## cubic MnSiO4 (space group P213)
r2SCAN results
remark: another spin order may be lower
magnetic moment: 3.0 μB per formula unit

## orthorhombic CoSO4 (space group Cmcm)
r2SCAN+U results
net magnetic moment: 0.00 μB per formula unit

## AgCu2SbO4 (space group P-1)
r2SCAN+rVV10 results
remark: the magnetic order is undecided
net moment: 0.93 μB/formula unit

## monoclinic FePtSi2 (space group P21/m)
r2SCAN results
total spin moment: 0.00 μB/formula unit

## tetragonal NbCo2Ni (space group P4/mmm)
r2SCAN results
total magnetic moment per formula unit: 0.87 μB

## cubic Rh3CdB (space group Pm-3m)
PBE results
net moment per formula unit: 0.00 μB

## MgZr (space group P63/mmc)
r2SCAN+rVV10 results
total spin moment: 0.00 μB per formula unit

## tetragonal Pt4Zn3Al (space group I4/mmm)
r2SCAN+rVV10 results
net magnetic moment: 0.00 μB per formula unit

## Cs2MnBr4 (space group I4/mmm)
HSE06 results
remark: not the ground state
magnetic moment: 5.00 μB per formula unit

## cubic CoPt (space group Pm-3m)
PBEsol results
remark: another spin order may be lower
total spin moment: 2.31 μB per formula unit

## η-Mn3N2
MS-B86bl results
total magnetic moment: 0.00 μB/formula unit

## tetragonal Sr2CoIrO6 (space group I4/m)
r2SCAN results
total spin moment per formula unit: 6.0 μB

## rhombohedral Lu2Zn17 (space group R-3m)
PBE results
net magnetic moment: 0.00 μB per formula unit

## monoclinic CaBiS2I (space group C2/m)
rev-vdW-DF2 results
magnetic moment: 0.00 μB/formula unit

## CaTi6O12 (space group C2/m)
r2SCAN results
total magnetic moment: 0.00 μB per formula unit

## Cd4SeS3 (space group I-42m)
r2SCAN results
magnetic moment: 0.00 μB per formula unit